DFT results

r²SCAN shifted to the HSE06 gap gives rhombohedral Ba2La2ZnW2O12 (R-3) a zero-frequency electronic refractive index of 2.13, an ε_inf of 4.54, a real refractive index (589 nm) of 2.18, a Δn (long-wavelength limit) of 0.089, a 589 nm birefringence of 0.098 and an Abbe number Vd of 30. DFT (r2SCAN) predicts that tetragonal La2Ag2O2TeSe (P4mm) (at T = 300 K) has a κ_lat (a axis) of 1.8 W/(m K), a lattice contribution to the b-axis thermal conductivity of 1.8 W/(m K) and a κL along c of 0.58 W/(m K). r²SCAN+rVV10 predicts that Zr19.1Al12.6Hf4.5Y4.5O32.7N26.7 glass (remark: a learned potential made the glass) has a harmonic specific heat at 500 K of 0.525 J/g·K and a harmonic specific heat at 600 K of 0.545 J/g·K. HISS gives orthorhombic SrZnInSi2 (Imm2) a density of states within about 0.2 eV of the Fermi energy of 0.176 states/eV per atom.